Calculated properties

Task: estimate the rev-vdW-DF2 result for Cu2Te3 (C2/m).
Answer: ρ 7.29 g/cm^3, formation energy ΔEcp relative to the most competing phases 30 meV/atom and DOS at the Fermi level 0.41 per eV per atom

Task: estimate the r²SCAN+rVV10 result for Sn0.44In0.39Ga0.17O1.72 glass (remark: a learned potential made the glass).
Answer: mass density 6.44 g/cm^3

Task: estimate the rev-vdW-DF2 result for InF3 (R-3c).
Answer: ρ 4.87 g/cm^3 and formation energy ΔEcp relative to the most competing phases -804 meV/atom
As measured, it has a density of 4.39 g/cm³ (hexagonal, 298 K).

Task: estimate the r²SCAN+rVV10 result for Sn3AuSe2 (I4/mmm).
Answer: ρ 7.97 g/cm^3, formation energy ΔEcp relative to the most competing phases 44 meV/atom, cohesion energy 3.59 eV atom⁻¹ and DOS at the Fermi level 0.27 per eV per atom

Q: What does DFT-r2SCAN give for Tc2MnO6 (P-31m)?
A: The ρ is 6.56 g/cm^3 and the cohesion energy is 5.40 eV atom⁻¹.

Q: What does r²SCAN+rVV10 give for As15Ge12Se63Te10 glass (remark: a learned potential made the glass)?
A: The mass density is 4.387 g/cm^3, the Young's modulus of elasticity is 14.708 GPa, the average CN is 2.400, the average distance between bonded atoms is 2.431 Å and the formation energy is -0.070 eV atom⁻¹.

Task: estimate the DFT-r2SCAN result for Ta4Hf2C5 (C2/m).
Answer: ρ 13.82 g/cm^3, formation energy ΔEcp relative to the most competing phases -3 meV/atom, cohesion energy 8.38 eV atom⁻¹ and DOS at the Fermi level 0.19 per eV per atom

Q: What does DFT-r2SCAN give for WTiN2 (P-6m2)?
A: The ρ is 10.89 g/cm^3, the cohesion energy is 6.71 eV atom⁻¹ and the DOS at the Fermi level is 0.145 per eV per atom.